Computed values

Crystal, Symmetry, Method, Remark, Result
cubic perovskite AlYO₃, -, SevenNet-l3i5 (machine-learned potential), -, cell volume 51.44 Å³; number of atoms in the cell 5
W₅Mo₂, "R3̄m, No. 166", GGA-PBEsol, -, "unit cell volume (hexagonal axes, 21 atoms) 327.5 Å³; volume per atom 15.59 Å³"
Mg₄SeTe₃, "I4̄2m, No. 121", r²SCAN, -, unit cell volume 508.0 Å³; number of formula units Z 2
CoTc₃, "Pmmn, No. 59", r²SCAN, -, cell volume V (8 atoms) 107.4 Å³
PtV₇, "I4/mmm, No. 139", GGA-PBE, -, unit cell volume (16 atoms) 216.8 Å³
BeHgS2, Cm, MACE-MPA-0 (machine-learned potential), -, volume of the unit cell (Z = 4) 313.8 Å³
NiMn, Pmmn, r²SCAN, -, unit cell volume (4 atoms) 41.41 Å³
chalcopyrite GaCuSe₂, -, GGA-PBEsol, -, unit-cell volume (Z = 4) 344.4 Å³
La2ScInN, P4/mmm, HSE, -, unit cell volume 121.0 Å³; number of formula units Z 1
Cu₂TmLiO₄, "P1̄, No. 2", r²SCAN, -, cell volume V (Z = 1) 87.28 Å³
Zn2HfO4, C2/m, HSE, -, unit-cell volume (14 atoms) 180.8 Å³
AlGa₂P₃, "Imm2, No. 44", GGA-PBE, -, volume of the conventional unit cell (12 atoms) 250.5 Å³
Ni₂Pt₃GeSi₄, "Amm2, No. 38", SevenNet-0 (machine-learned potential), doubtful: it relaxed to a cell whose proportions differ from the given one's by over 8%, conventional cell volume (20 atoms) 294.1 Å³
2H-GaCuO₂, "P6₃/mmc, No. 194", GGA-PBE, -, unit-cell volume 91.47 Å³; number of atoms in the cell 8
CrAlLi₂S₄, "R3̄m, No. 166", GGA-PBE, -, unit-cell volume (hexagonal axes) 380.6 Å³; number of atoms in the cell 24; volume per atom 15.86 Å³
ScGe2SbSe5, P3m1, DFT-LDA, -, volume of the conventional unit cell 209.3 Å³; number of atoms in the cell 9; volume per atom 23.25 Å³
Bi₂InKCs₂, "Ibam, No. 72", r²SCAN+rVV10, -, cell volume (24 atoms) 1059 Å³
MoTi₂Cd, "P4/mmm, No. 123", vdW-DF-C09, -, cell volume (Z = 1) 67.21 Å³
Co₂Rh, "C2/m, No. 12", GGA-PBE, -, cell volume 146.6 Å³; number of atoms in the cell 12; volume per atom 12.22 Å³
MnSiAl, P42/mmc, GGA-PBEsol, -, cell volume V 84.98 Å³; number of formula units Z 2
w-BN, P63mc, r²SCAN, -, volume of the conventional unit cell 23.60 Å³; number of formula units Z 2; volume per atom 5.900 Å³
AgTiHfHg, "Cmm2, No. 35", TM, -, cell volume (Z = 2) 151.0 Å³; volume per atom 18.87 Å³
CsH₂PO₄, "P2₁/m, No. 11", rev-vdW-DF2, -, conventional cell volume 230.1 Å³; number of atoms in the cell 16; volume per atom 14.38 Å³
PbZn(BO3)2, P2/c, r²SCAN+rVV10, -, unit cell volume 404.4 Å³; number of formula units Z 4